CaFe2O4-type strontium scandate, Fe incorporated on the Sc sublattice, on the 4c site with fractional coordinates (0.07, 0.25, 0.39) by r2SCAN with HSE06 band edges (remark: further charges may be stable) => E_ZPL (hole capture, initial charge -1) 3.28 eV, E_rel (h⁺ capture at q = -1) 0.98 eV, mean phonon energy ħω for hole capture at q = -1 59 meV, S (Huang–Rhys, lower bound) for h⁺ capture at q = -1 16.5, classical activation barrier to radiationless hole capture at a centre of charge -1 1.34 eV, luminescence peak if a centre of charge -1 captures a hole radiatively 2.30 eV
La3CuGeS7 [P63], Sb incorporated on the Ge sublattice by r2SCAN with HSE06 band edges => E_ZPL (hole capture, initial charge 0) 1.59 eV, E_rel (h⁺ capture at q = 0) 0.50 eV, mean phonon energy ħω for hole capture at q = 0 32 meV, S (Huang–Rhys, lower bound) for h⁺ capture at q = 0 15.5, classical activation barrier to radiationless hole capture at a centre of charge 0 0.60 eV, luminescence peak if a centre of charge 0 captures a hole radiatively 1.09 eV
rhodium trifluoride [R-3c], native Rh interstitial by r2SCAN with HSE06 band edges => E_ZPL (hole capture, initial charge 0) 1.76 eV, E_rel (h⁺ capture at q = 0) 0.34 eV, mean phonon energy ħω for hole capture at q = 0 37 meV, luminescence peak if a centre of charge 0 captures a hole radiatively 1.42 eV
sodium silver fluoride (Na4AgF5) [Immm], F-site vacancy, crystallographic position 4j, x/a = 0.5, y/b = 0, z/c = 0.11 by r2SCAN with HSE06 band edges (remark: further charges may be stable) => E_ZPL (hole capture, initial charge 0) 2.23 eV, E_rel (h⁺ capture at q = 0) 1.38 eV, mean phonon energy ħω for hole capture at q = 0 32 meV, S (Huang–Rhys, lower bound) for h⁺ capture at q = 0 42.5, classical activation barrier to radiationless hole capture at a centre of charge 0 0.13 eV, luminescence peak if a centre of charge 0 captures a hole radiatively 0.85 eV
Hf3N4 [C2/m], P on N's site, site 4i at 0.38 0 0.11 by r2SCAN with HSE06 band edges (remark: further charges may be stable) => E_ZPL (electron capture, initial charge +1) 1.16 eV, Franck–Condon shift for electron capture at charge +1 0.47 eV, mean phonon energy Eph for capture of an electron by the +1 charge state 47 meV, lower bound on the Huang–Rhys factor S for electron capture in charge state +1 10.0, classical barrier for nonradiative electron capture in the +1 charge state 0.25 eV, photoluminescence peak energy for radiative recombination of a conduction-band electron with the defect in charge state +1 0.69 eV
K2AuP [Cmcm], Tm on Au's site by r2SCAN+rVV10 with HSE06 band edges => E_ZPL (hole capture, initial charge 0) 0.84 eV, E_rel (h⁺ capture at q = 0) 0.18 eV, luminescence peak if a centre of charge 0 captures a hole radiatively 0.66 eV, full width at half maximum of the emission band at 300 K for hole capture at charge 0 0.23 eV
Nb2P4O15 [P21], Mo incorporated on the Nb sublattice, 2a position with (x, y, z) = (0.22, 0.98, 0.9) by r2SCAN with HSE06 band edges (remark: Its formation energy is below zero at every Fermi level, so either the crystal takes up this defect in bulk, or a competing phase that would limit it isn't listed) => E_ZPL (hole capture, initial charge 0) 2.79 eV, E_rel (h⁺ capture at q = 0) 0.98 eV, mean phonon energy ħω for hole capture at q = 0 110 meV, S (Huang–Rhys, lower bound) for h⁺ capture at q = 0 8.9, classical activation barrier to radiationless hole capture at a centre of charge 0 0.84 eV, luminescence peak if a centre of charge 0 captures a hole radiatively 1.81 eV
Hf3O3N2 [Cm], C on O's site, site 2a at 0.11 0 0.18 by r2SCAN with HSE06 band edges (remark: further charges may be stable) => E_ZPL (electron capture, initial charge +4) 2.36 eV, Franck–Condon shift for electron capture at charge +4 0.75 eV, mean phonon energy Eph for capture of an electron by the +4 charge state 64 meV, lower bound on the Huang–Rhys factor S for electron capture in charge state +4 11.8, classical barrier for nonradiative electron capture in the +4 charge state 0.85 eV, photoluminescence peak energy for radiative recombination of a conduction-band electron with the defect in charge state +4 1.61 eV
Li4InAsO6 [C2], interstitial H by r2SCAN with HSE06 band edges => E_ZPL (hole capture, initial charge -1) 3.35 eV, E_rel (h⁺ capture at q = -1) 1.39 eV, mean phonon energy ħω for hole capture at q = -1 65 meV, S (Huang–Rhys, lower bound) for h⁺ capture at q = -1 21.4, classical activation barrier to radiationless hole capture at a centre of charge -1 0.69 eV, luminescence peak if a centre of charge -1 captures a hole radiatively 1.96 eV
α-tin monosulfide [Pnma], native Sn interstitial by r2SCAN+rVV10 with HSE06 band edges => E_ZPL (electron capture, initial charge +1) 0.61 eV, Franck–Condon shift for electron capture at charge +1 0.39 eV, mean phonon energy Eph for capture of an electron by the +1 charge state 14 meV, lower bound on the Huang–Rhys factor S for electron capture in charge state +1 27.6, classical barrier for nonradiative electron capture in the +1 charge state 0.03 eV
2H-molybdenum diselenide, native Mo interstitial by r2SCAN+rVV10 with HSE06 band edges (remark: further charges may be stable; The perfect crystal gains by a distortion that a defect or a carrier set off in another calculation, so it is probably unstable at 0 K, and these numbers are for the undistorted form) => E_ZPL (hole capture, initial charge +1) 0.76 eV, E_rel (h⁺ capture at q = +1) 0.04 eV, luminescence peak if a centre of charge +1 captures a hole radiatively 0.73 eV, full width at half maximum of the emission band at 300 K for hole capture at charge +1 0.10 eV
AlTaO4 [Pbcn], Ni on Ta's site by r2SCAN with HSE06 band edges (remark: further charges may be stable) => E_ZPL (electron capture, initial charge -2) 2.64 eV, Franck–Condon shift for electron capture at charge -2 0.81 eV, mean phonon energy Eph for capture of an electron by the -2 charge state 84 meV, lower bound on the Huang–Rhys factor S for electron capture in charge state -2 9.7, classical barrier for nonradiative electron capture in the -2 charge state 1.02 eV, photoluminescence peak energy for radiative recombination of a conduction-band electron with the defect in charge state -2 1.82 eV